DFT results

| Crystal | Space group | Method | 5s-projected electron count per Te site in the occupied bands | Tellurium 5s band centre (filled states only, valence band top at zero) [eV] | 5p-projected electron count per Te site in the occupied bands | Tellurium 5p band centre (filled states only, valence band top at zero) [eV] |
|---|---|---|---|---|---|---|
| Pb$_2$Tl$_2$Te$_3$ | C2/m | r2SCAN+rVV10 | 1.7 | -10.64 | 4.4 | -1.95 |